Compound & Symmetry & System & Functional & Remark & Result \\
\hline
Sc$_{2}$(SeO$_{3}$)$_{2}$(SeO$_{4}$) & P2$_{1}$/c & mobile electrons & HSE06 & - & S at carrier concentration 1e+18 cm⁻³ and T = 900 K -781 μV/K; S at carrier concentration 1e+19 cm⁻³ and T = 900 K -582 μV/K; S at carrier concentration 1e+20 cm⁻³ and T = 900 K -384 μV/K; S at carrier concentration 1e+21 cm⁻³ and T = 900 K -183 μV/K \\
Ba$_{2}$Ca$_{2}$BiAsO & I4mm & hole carriers & HSE06 with spin–orbit coupling & - & S at carrier concentration 1e+18 cm⁻³ and T = 900 K 63 μV/K; S at carrier concentration 1e+19 cm⁻³ and T = 900 K 268 μV/K; S at carrier concentration 1e+20 cm⁻³ and T = 900 K 135 μV/K \\
Ta$_{2}$Mo$_{2}$O$_{11}$ & R$\bar{3}$m & mobile electrons & HSE06 with spin–orbit coupling & - & S at carrier concentration 1e+18 cm⁻³ and T = 900 K -639 μV/K; S at carrier concentration 1e+19 cm⁻³ and T = 900 K -442 μV/K; S at carrier concentration 1e+20 cm⁻³ and T = 900 K -254 μV/K; S at carrier concentration 1e+21 cm⁻³ and T = 900 K -119 μV/K \\
In$_{4}$SiS$_{4}$ & Cc & mobile electrons & HSE06 with spin–orbit coupling & - & S at carrier concentration 1e+18 cm⁻³ and T = 900 K -656 μV/K; S at carrier concentration 1e+19 cm⁻³ and T = 900 K -498 μV/K; S at carrier concentration 1e+20 cm⁻³ and T = 900 K -301 μV/K; S at carrier concentration 1e+21 cm⁻³ and T = 900 K -106 μV/K \\
Pd$_{3}$Bi$_{2}$S$_{2}$ & I2$_{1}$3 & mobile electrons & r2SCAN with spin–orbit coupling & The undoped crystal's own electrons and holes change the coefficient by 10 μV/K or more up to 10²¹ per cm³ at 300 K, up to 10²¹ at 600 K and up to 10²¹ at 900 K, and the second set's often at heavier doping and lower temperature too. Those values hang on the overlap, and on giving electrons and holes the same relaxation time. r2SCAN can close a real gap & S at carrier concentration 1e+18 cm⁻³ and T = 900 K -5 μV/K; S at carrier concentration 1e+19 cm⁻³ and T = 900 K -5 μV/K; S at carrier concentration 1e+20 cm⁻³ and T = 900 K -5 μV/K; S at carrier concentration 1e+21 cm⁻³ and T = 900 K -7 μV/K \\
GeSi$_{3}$ & P$\bar{4}$m2 & hole carriers & HSE06 with spin–orbit coupling & - & S at carrier concentration 1e+18 cm⁻³ and T = 900 K 581 μV/K; S at carrier concentration 1e+19 cm⁻³ and T = 900 K 441 μV/K; S at carrier concentration 1e+20 cm⁻³ and T = 900 K 251 μV/K; S at carrier concentration 1e+21 cm⁻³ and T = 900 K 93 μV/K \\
cesium iodide (CsI) & Fm$\bar{3}$m & mobile electrons & HSE06 with spin–orbit coupling & - & S at carrier concentration 1e+18 cm⁻³ and T = 900 K -519 μV/K; S at carrier concentration 1e+19 cm⁻³ and T = 900 K -325 μV/K; S at carrier concentration 1e+20 cm⁻³ and T = 900 K -164 μV/K \\
nitratine (NaNO3) & R-3c & electrons & HSE06 with spin–orbit coupling & - & S at carrier concentration 1e+18 cm⁻³ and T = 900 K -752 μV/K; S at carrier concentration 1e+19 cm⁻³ and T = 900 K -554 μV/K; S at carrier concentration 1e+20 cm⁻³ and T = 900 K -357 μV/K; S at carrier concentration 1e+21 cm⁻³ and T = 900 K -168 μV/K \\
triclinic zinc molybdate & - & hole carriers & r2SCAN with spin–orbit coupling & The holes are so heavy that they may hop rather than move in bands, which the calculation assumes & S at carrier concentration 1e+18 cm⁻³ and T = 900 K 817 μV/K; S at carrier concentration 1e+19 cm⁻³ and T = 900 K 619 μV/K; S at carrier concentration 1e+20 cm⁻³ and T = 900 K 420 μV/K; S at carrier concentration 1e+21 cm⁻³ and T = 900 K 223 μV/K \\
MgSnTe$_{2}$ & R$\bar{3}$m & mobile electrons & HSE06 with spin–orbit coupling & - & S at carrier concentration 1e+18 cm⁻³ and T = 900 K -113 μV/K; S at carrier concentration 1e+19 cm⁻³ and T = 900 K -131 μV/K; S at carrier concentration 1e+20 cm⁻³ and T = 900 K -189 μV/K; S at carrier concentration 1e+21 cm⁻³ and T = 900 K -88 μV/K \\
dolomite (calcium magnesium carbonate) & - & mobile electrons & r2SCAN with spin–orbit coupling & - & S at carrier concentration 1e+18 cm⁻³ and T = 900 K -762 μV/K; S at carrier concentration 1e+19 cm⁻³ and T = 900 K -563 μV/K; S at carrier concentration 1e+20 cm⁻³ and T = 900 K -367 μV/K; S at carrier concentration 1e+21 cm⁻³ and T = 900 K -183 μV/K \\
MgZnSn2As4 & I-4 & electrons & HSE06 with spin–orbit coupling & - & S at carrier concentration 1e+18 cm⁻³ and T = 900 K -335 μV/K; S at carrier concentration 1e+19 cm⁻³ and T = 900 K -177 μV/K; S at carrier concentration 1e+20 cm⁻³ and T = 900 K -127 μV/K \\